Computed values

When Nb6PtAu (Pm-3) is calculated with r²SCAN (remark: metallic, and in good metals electrons carry most of the heat), the Pugh ratio (K/G) is 2.53, the P-wave velocity V_P is 5.28 km s⁻¹, the transverse speed of sound is 2.69 km s⁻¹, the average sound speed v_avg is 3.01 km s⁻¹, the Debye temperature θ_D is 345 K and the minimum lattice thermal conductivity κ_min is 0.88 W/m-K.
When Na3Y2NpS6 (C2/m) is calculated with r²SCAN, the ⟨V_Bader⟩(Na) is 9.4 Å³, the ⟨V_Bader⟩(Y) is 14.5 Å³, the ⟨V_Bader⟩(Np) is 20.7 Å³ and the ⟨V_Bader⟩(S) is 33.4 Å³.
When Sc3Cu4Ga4 (Immm) is calculated with r²SCAN, the computed electronic band gap is 0.00 eV.
When C6H18CaN2O7 (C2/c) is calculated with r2SCAN+rVV10, the hole effective mass along the b axis is 1.4 m0 and the effective mass of holes at an angle of 13° to [10−1] is 14 m0.